compound	space group	functional	result
HfZrNi2Sn2	R3m	SCAN	volume of the unit cell (hexagonal axes) 334.1 Å³; number of formula units Z 3
Y2RhIr3Ge4	P-4m2	DFT (r2SCAN)	cell volume 177.0 Å³; number of atoms in the cell 10
ZnCdGe2P3As	P1	DFT (PBEsol)	unit cell volume 172.3 Å³; number of formula units Z 1
C6H17PN2O5	P-1	r2SCAN+D3(BJ)	unit cell volume (62 atoms) 480.0 Å³; volume per atom 7.742 Å³
Cd4S3Se	R3m	DFT (r2SCAN)	unit cell volume (hexagonal axes) 629.1 Å³; number of atoms in the cell 24
CoCuAs	P4/nmm	DFT (r2SCAN)	conventional cell volume 78.54 Å³; number of formula units Z 2
Ta2SiGe3	C2	DFT (PBEsol)	cell volume 186.8 Å³; number of formula units Z 2
RaEu2PdO5	P4/mbm	DFT (r2SCAN)	volume of the conventional unit cell 267.1 Å³; number of atoms in the cell 18
In2Ga4P2SbAs3	P1	DFT-LDA	unit-cell volume (Z = 1) 286.7 Å³
C10H6Al2F4N4	C2/m	HSE06+D3	cell volume 627.1 Å³; number of formula units Z 2
IrNi4	Immm	DFT (r2SCAN)	conventional cell volume 114.7 Å³; number of formula units Z 2
Sr2Pd6CuSi	C2/m	DFT (r2SCAN)	unit-cell volume 398.6 Å³; number of atoms in the cell 20
CsSrP	P4/nmm	DFT (r2SCAN)	volume of the conventional unit cell (6 atoms) 234.2 Å³
Na3VS4 (sodium tetrathiovanadate)	P-42_1c	r2SCAN+rVV10	unit cell volume (16 atoms) 341.9 Å³
Cs2CdMgI2Br4	I4/mmm	DFT (r2SCAN)	unit cell volume 714.8 Å³; number of formula units Z 2
Sn3GeO4	Cm	DFT-LDA	cell volume 514.9 Å³; number of formula units Z 4